First-principles data

## LaRuIn [C2/m]
r²SCAN results
bulk modulus: 70 GPa

## MnSc2TiO6 [P21/c]
r2SCAN+U results
E above hull: 74 meV/atom
D$_{calc}$: 4.42 g cm⁻³

## CsTlGeO4 [P21/m]
r²SCAN results
bandgap (r2SCAN, SOC not included): 1.79 eV

## C$_{9}$H$_{11}$FN$_{6}$O$_{2}$ [P-1]
r2SCAN+rVV10 results
number of electrons in occupied 2p states per C atom: 2.3
occupied C 2p band center relative to the valence band maximum: -5.74 eV
number of electrons in occupied 1s states per H atom: 0.6
occupied H 1s band center relative to the valence band maximum: -6.71 eV
number of electrons in occupied 2p states per O atom: 4.7
occupied O 2p band center relative to the valence band maximum: -3.22 eV

## Nb$_{4}$AlSnC$_{2}$ [P-6m2]
r²SCAN results
reflectance at 450 nm: 48 %
reflectance at 550 nm: 46 %
reflectance at 633 nm: 46 %
reflectance at 650 nm: 46 %

## Pb$_{7}$CdTi$_{8}$O$_{24}$ [P4mm]
B3LYP results
formation energy from the elements: -2.5 eV per atom

## ScMg6Zr [P4/mmm]
r²SCAN results
formation energy from the elements: 0.0 eV per atom

## Ba$_{2}$Pd$_{6}$GeSb [C2/m]
r²SCAN results
ρλ product along the least favorable axis: 41.0 ×10⁻¹⁶ Ω m²